Calculated properties

Q: What does HSE06 give for Tl2PdAs4Se8 (space group P-1)?
A: The calculated VBM–CBM gap is 1.08 eV.

Task: estimate the optB86b-vdW result for IrRh₂Al₃ (space group Cmmm, #65).
Answer: calculated VBM–CBM gap 0.00 eV

Task: estimate the HSE06 result for BaAg₂GeS₄ (space group I-42m, #121).
Answer: calculated VBM–CBM gap 1.66 eV
As measured, it has a band gap of 2.02 eV (tetragonal).

Q: What does HSE06 give for CdHg₂ZnTe₄ (space group R3m, #160)?
A: The calculated VBM–CBM gap is 0.68 eV.

Q: What does HSE06 give for RbMnScTe3 (space group Cmcm)?
A: The calculated VBM–CBM gap is 1.88 eV.

Task: estimate the HSE06 result for Li₃Bi₂NpSe₆ (space group C2/m, #12).
Answer: calculated VBM–CBM gap 2.21 eV

Q: What does HSE06 give for Ca₄BiTe₂Br (space group I4/mmm, #139)?
A: The calculated VBM–CBM gap is 1.81 eV.

Q: What does HSE06 give for Mn₇SbO₈(AsO₄) (space group Imma, #74)?
A: The calculated VBM–CBM gap is 2.08 eV.

Q: What does HSE06 give for Ge₅Si (space group C2/m, #12)?
A: The calculated VBM–CBM gap is 0.91 eV.

Task: estimate the r2SCAN result for ScTi₄N₅ (space group Immm, #71).
Answer: calculated VBM–CBM gap 0.00 eV

Task: estimate the r2SCAN result for KCeCoS₃ (space group Cmcm, #63).
Answer: calculated VBM–CBM gap 0.00 eV

Q: What does r2SCAN give for Zn₂SnPbSb₄ (space group I-4, #82) (under 6 GPa)?
A: The calculated VBM–CBM gap is 0.00 eV.

Task: estimate the r2SCAN result for Co5Zn (space group P-62m).
Answer: calculated VBM–CBM gap 0.00 eV

Q: What does HSE06 give for Cs2Ag2TiTe4 (space group C222)?
A: The calculated VBM–CBM gap is 1.57 eV.

Q: What does r2SCAN give for LaGa₃Al₂ (space group P-3m1, #164)?
A: The calculated VBM–CBM gap is 0.00 eV.

Q: What does HSE06 give for Na3LaPu2Se6 (space group C2/m)?
A: The calculated VBM–CBM gap is 1.88 eV.

Task: estimate the r2SCAN result for Pd₄S (space group P-42₁c, #114).
Answer: calculated VBM–CBM gap 0.00 eV

Q: What does r2SCAN give for Ni2AgSn2 (space group P3m1)?
A: The calculated VBM–CBM gap is 0.00 eV.

Q: What does r2SCAN give for HfCrCo (space group Imma, #74)?
A: The calculated VBM–CBM gap is 0.00 eV.

Task: estimate the r2SCAN result for SrAl2Te4 (space group I422).
Answer: calculated VBM–CBM gap 1.92 eV

Task: estimate the MS-PBEl result for the (100) surface of VMo4 (space group C2/m) (6.3 Å film).
Answer: calculated VBM–CBM gap 0.00 eV

Task: estimate the HSE06 result for FeInF₅ (space group Immm, #71).
Answer: calculated VBM–CBM gap 3.12 eV

Task: estimate the HSE06 result for Na₆PtGe₂ (space group R-3m, #166).
Answer: calculated VBM–CBM gap 0.00 eV

Q: What does HSE06 give for BaLaMnS₄ (space group Cmcm, #63)?
A: The calculated VBM–CBM gap is 0.00 eV.